{"formula": "Ni2PaRuO8", "sg": "Cmmm", "xc": "HSE06", "magnitude of the largest Ni magnetic moment within atomic spheres [μB]": 1.67, "magnitude of the largest Ru magnetic moment within atomic spheres [μB]": 0.47}
{"formula": "SrPdGeO5", "sg": "C2/c", "xc": "r2SCAN", "CBM effective mass [mₑ]": 1.00}